Simulation summary

At the PBE linear response level, Fe₅Al₄ (I4/mmm, #139) (transition: Curie) shows a Curie-Weiss temperature from linear response of 1128 K and a linear-response magnon bandwidth W of 522 meV.
According to r2SCAN linear response, FeNiPt₂ (P4/mmm, #123) (transition: Curie) has a Curie-Weiss temperature from linear response of 430 K.
According to PBE+U linear response, Sr₅Mn₃As₂F₁₀ (Cm, #8) (transition: Curie) has a Curie-Weiss temperature from linear response of -1095 K and a linear-response magnon bandwidth W of 107 meV.
At the r2SCAN linear response level, Sr2FeOsO6 (P4/m) shows a Curie-Weiss temperature from linear response of -600 K.